Computed values

Q: What does r2SCAN+U+rVV10 give for LiMnIn2Cl5 (#36)?
A: The VB1–VB2 splitting in the spin channel of the VBM is 0.38 eV.

Task: estimate the r²SCAN result for CaMg2Ru (#63).
Answer: formation energy from the elements 0.02 eV atom⁻¹

Q: What does MACE-MPA-0 (machine-learned potential) give for Fe2Pd3Pt2Ni (#25)?
A: The bulk elastic modulus is 201 GPa.

Q: What does r2SCAN+rVV10 give for K2ReBr5Cl (#107)?
A: The magnitude of the spin contribution to the rhenium magnetic moment in the presence of SOC is 1.77 μB.

Q: What does r²SCAN give for LaY3Ag4 (#123)?
A: The La 5d orbital occupancy per atom is 2.3, the normalized first moment of the occupied La 5d projected density of states about EF is -1.59 eV, the La 4f orbital occupancy per atom is 0.1, the normalized first moment of the occupied La 4f projected density of states about EF is -1.39 eV, the Y 4d orbital occupancy per atom is 2.1 and the normalized first moment of the occupied Y 4d projected density of states about EF is -1.90 eV.

Task: estimate the r2SCAN with HSE06 band edges result for a Ga antisite on the Ta site (Ga_Ta) in Sr2GaTaO6 (#87) (optimal growth conditions for forming the defect).
Answer: formation energy at the VBM for charge state -1 3.63 eV and formation energy at the VBM for charge state -2 4.85 eV

Task: estimate the GGA-PBEsol result for Hf5Ti2N3 (R-3m).
Answer: formation energy from the elements -1.12 eV atom⁻¹

Task: estimate the OFR2 result for La6CN2 (P-1) (remark: doubtful: it includes the strain energy of another functional's geometry).
Answer: formation energy from the elements -0.80 eV atom⁻¹

Q: What does r2SCAN+rVV10 give for Fm-3m RbBr(100) on R-3c IrF3(10-11)?
A: The interfacial work of separation is 0.627 J m⁻², the shortest film–substrate distance is 2.44 Å and the interface dipole Δ is -4.10 eV.

Task: estimate the r²SCAN result for SrCaF4 (P4/mmm).
Answer: linear pressure coefficient of Eg 59.9 meV/GPa, calculated band-gap deformation potential dE_g/d ln V -4.85 eV, calculated aV (lowest direct gap) -5.01 eV and incompressibility K 81.0 GPa

Q: What does r²SCAN give for Co2RuIr (#119)?
A: The interband ε2 at 0.5 eV is 125, the interband ε2 at 0.75 eV is 68, the interband ε2 at 1 eV is 47, the interband ε2 at 1.25 eV is 39, the interband ε2 at 1.5 eV is 42 and the interband ε2 at 2 eV is 39.

Q: What does r²SCAN give for Sr3Mg2Al9 (Immm)?
A: The DOS at the Fermi level is 0.37 per eV per atom.

Task: estimate the r2SCAN+D3(BJ)-ATM+SOC result for a sheet of In2SeS (P63mc) (2 layers).
Answer: average electron effective mass 0.21 m0

Q: What does r2SCAN+U give for MnPO4 (C2/c) (at 300 K)?
A: The lattice heat conductivity is 9.1 W/m-K, the lattice contribution to thermal conductivity in the isotopically pure limit is 9.1 W/m-K, the κL at 100 nm grain size is 6.1 W/m-K, the thermal diffusivity of the lattice is 3.8 mm²/s, the constant-volume heat capacity is 2.43 MJ/(m³ K) and the heat-capacity-weighted anharmonic linewidth-to-frequency ratio in percent is 1.6.

Task: estimate the PET-MAD-S 1.6+D3(BJ) (machine-learned potential) result for KrF3 (#14).
Answer: bulk elastic modulus 11 GPa

Task: estimate the r²SCAN result for WFe2Be (Fm-3m).
Answer: magnitude of the spin contribution to the iron magnetic moment in the presence of SOC 1.98 μB

Task: estimate the PBE0 result for a Ta–Al defect pair (Ta_Zr–Al_Zr) in monoclinic ZrO2 (#14) (remark: at or just beyond a band edge in HSE06).
Answer: transition level ε(-/2-) measured from the VBM 5.67 eV and transition level ε(-/2-) measured down from the CBM 0.30 eV

Task: estimate the r²SCAN result for BaIn3Ga (#63) (remark: metallic, and in good metals electrons carry most of the heat).
Answer: K/μ 1.80, longitudinal elastic wave velocity (vl) 3.40 km/s, transverse sound velocity 1.92 km/s, mean sound velocity vm 2.14 km/s, Debye temperature θD 209 K and theoretical minimum κL 0.44 W/m-K

Task: estimate the vdW-DF2 result for In3ScO6 (R-3) (remark: doubtful: it includes the strain energy of another functional's geometry).
Answer: formation energy from the elements -2.12 eV atom⁻¹

Q: What does r²SCAN give for half-Heusler LiGaSi?
A: The electron Fröhlich parameter αe is 0.074, the electron-polaron binding energy Eb is 3.2 meV, the polaron effective mass m*p (electron) is 0.30 m0, the Fröhlich α (holes) is 0.061, the hole polaron binding energy is 2.6 meV and the hole effective mass including the polaron correction is 0.19 m0.

Q: What does r²SCAN give for alpha-Sr2GeN2?
A: The dω/dP of the highest-frequency phonon is 5.6 cm-1/GPa, the mode Grüneisen parameter γ of the highest optical phonon is 0.58, the minimum mode Grüneisen parameter for frequencies at or above 50 cm-1 is 0.1 and the K0 is 68 GPa.

Q: What does r²SCAN give for hexagonal MnPtGa?
A: The shear modulus is 49 GPa and the modulus of elasticity is 132 GPa.

Q: What does r2SCAN+rVV10 give for a-Zr0.63Hf0.25Ba0.12O1.88 (remark: a learned potential made the glass)?
A: The mass density (ρ) is 6.358 g/cc, the modulus of elasticity is 114.673 GPa, the average cation coordination number is 6.576, the average bond length is 2.235 Å and the energy of formation is -3.643 eV atom⁻¹.

Q: What does r²SCAN give for Zr2Co2In (P4/mbm)?
A: The Néel point is 436 K, the molecular-field ordering temperature is 717 K, the paramagnetic Curie–Weiss temperature is 306 K, the width of the magnon spectrum is 687 meV and the largest spin-wave velocity is 87 km/s.

Q: What does r2SCAN+D4 give for La4Rh2Br3 (#164)?
A: The Γ_4ph/Γ_total of heat-carrying phonons at 300 K (r2SCAN, BTE) is 9.9 % and the phonon MFP at 50% of cumulative κL at 300 K from the Boltzmann transport equation with r2SCAN is 9.9 nm.

Task: estimate the r²SCAN result for Na4Zr2Si3O12 (#167).
Answer: centroid of the Na-projected phonon DOS 151 cm⁻¹, centroid of the Zr-projected phonon DOS 237 cm⁻¹, centroid of the Si-projected phonon DOS 596 cm⁻¹ and centroid of the O-projected phonon DOS 461 cm⁻¹

Q: What does r²SCAN give for BaPd3Ga2 (#191)?
A: The bulk elastic modulus is 102 GPa.

Q: What does r²SCAN give for Na2Li2PbO4 (C2/m)?
A: The average electron effective mass is 0.43 m0.

Task: estimate the r2SCAN+rVV10 result for SiPBr (Pmn21).
Answer: hole DOS mass mdh 2.3 m0, effective valence band density of states (300 K) 8.6e+19 cm^-3 and energy separation ΔE to the next valence band 0.00 eV

Task: estimate the LDA result for TiWAlC (#164) (using the TiCrAlC cell parameters).
Answer: electronic density of states near the Fermi level (within about 0.2 eV) 0.309 states/eV per atom

Task: estimate the r²SCAN result for the (11-22) surface of ScHfVMo3C6 (P-6c2).
Answer: surface energy 2.36 J m⁻²

Task: estimate the r²SCAN result for Al2GeO5 (#63).
Answer: bulk elastic modulus 217 GPa